First-principles data

crystal & functional & result & measured \\
\hline
GaN/AlN heterojunction (substrate: AlN(0001)) & HSE06 + spin-orbit coupling & CBO (AlN relative to GaN) 1.42 eV; calculated E$_{g}$(GaN) 3.32 eV; calculated E$_{g}$(AlN) 5.64 eV & the interface of AlN with GaN: conduction band offset 1.8 eV (in size, approximate value) \\
GaSb/InAs0.9375Sb0.0625 on InAs(001) & HSE06 + spin-orbit coupling & CBO (InAs$_{0.9375}$Sb$_{0.0625}$ relative to GaSb) -0.900 eV; VBO (GaSb relative to InAs$_{0.9375}$Sb$_{0.0625}$) 0.501 eV; calculated E$_{g}$(GaSb) 0.610 eV; calculated E$_{g}$(InAs$_{0.9375}$Sb$_{0.0625}$) 0.212 eV & - \\
In$_{0.75}$Al$_{0.25}$As/InAs$_{0.75}$Sb$_{0.25}$ heterojunction (substrate: AlSb(001)) & HSE06 + spin-orbit coupling & CBO (InAs$_{0.75}$Sb$_{0.25}$ relative to In$_{0.75}$Al$_{0.25}$As) -0.240 eV; VBO (In$_{0.75}$Al$_{0.25}$As relative to InAs$_{0.75}$Sb$_{0.25}$) -0.228 eV; calculated E$_{g}$(In$_{0.75}$Al$_{0.25}$As) 0.524 eV; calculated E$_{g}$(InAs$_{0.75}$Sb$_{0.25}$) 0.056 eV & - \\
β-Al$_{1.5}$In$_{0.25}$Ga$_{0.25}$O$_{3}$/β-Al$_{0.5}$In$_{0.5}$GaO$_{3}$ heterojunction (substrate: β-Ga$_{2}$O$_{3}$(010)) & a dielectric-dependent hybrid + spin-orbit coupling & CBO (β-Al$_{0.5}$In$_{0.5}$GaO$_{3}$ relative to β-Al$_{1.5}$In$_{0.25}$Ga$_{0.25}$O$_{3}$) -1.083 eV; calculated E$_{g}$(β-Al$_{1.5}$In$_{0.25}$Ga$_{0.25}$O$_{3}$) 6.176 eV; calculated E$_{g}$(β-Al$_{0.5}$In$_{0.5}$GaO$_{3}$) 4.691 eV & - \\